| crystal | symmetry | theory | imaginary part of the interband dielectric function at 3 eV | imaginary part of the interband dielectric function at 5 eV |
|---|---|---|---|---|
| Pd5Zn3 | Cmmm | r2SCAN meta-GGA | 10 | 5.2 |
| NdIr$_{2}$B$_{2}$ | No. 70 | r2SCAN meta-GGA | 16 | 8.3 |